{"compound": "Hf₃Cu", "space_group": "P4/mmm, No. 123", "method": "LAK", "volume of the conventional unit cell (Z = 1) [Å³]": 81.49}
{"compound": "Ta5W6Mo", "space_group": "Immm", "method": "DFT (r2SCAN)", "volume of the conventional unit cell (24 atoms) [Å³]": 398.3}
{"compound": "LaCu₄In", "space_group": "F4̄3m, No. 216", "method": "hybrid DFT (HSE06)", "volume of the conventional unit cell [Å³]": 410.0, "number of atoms in the cell": 24}
{"compound": "Sn₂CdS₂Se", "space_group": "P3m1, No. 156", "method": "DFT (PBEsol)", "volume of the conventional unit cell (6 atoms) [Å³]": 139.6}
{"compound": "PtPd₂Ni₃Si₃", "space_group": "Amm2, No. 38", "method": "DFT (PBE)", "volume of the conventional unit cell [Å³]": 230.8, "number of formula units Z": 2}
{"compound": "TiCuZn", "space_group": "P6̄m2, No. 187", "method": "DFT (r2SCAN)", "volume of the conventional unit cell [Å³]": 41.34, "number of formula units Z": 1}
{"compound": "hcp Pb", "method": "DFT (r2SCAN)", "volume of the conventional unit cell [Å³]": 61.94, "number of atoms in the cell": 2, "volume per atom [Å³]": 30.97}
{"compound": "In₆WO₁₂", "space_group": "R3̄, No. 148", "method": "DFT (r2SCAN)", "volume of the conventional unit cell (hexagonal axes, 57 atoms) [Å³]": 706.7, "volume per atom [Å³]": 12.40}
{"compound": "BaHoFe₂O₅", "space_group": "Pmma, No. 51", "method": "PBE+U", "volume of the conventional unit cell [Å³]": 241.2, "number of atoms in the cell": 18}
{"compound": "VNb₃CN₃", "space_group": "P3m1, No. 156", "method": "SevenNet-l3i5 (machine-learned potential)", "volume of the conventional unit cell [Å³]": 85.49, "number of formula units Z": 1}
{"compound": "Zn₃SO₂", "space_group": "Cmc2₁, No. 36", "method": "DFT (PBE)", "volume of the conventional unit cell [Å³]": 350.1, "number of formula units Z": 4, "volume per atom [Å³]": 14.59}
{"compound": "hexagonal Rb3Sb", "space_group": "P63/mmc", "method": "r2SCAN+rVV10", "volume of the conventional unit cell (Z = 2) [Å³]": 383.1}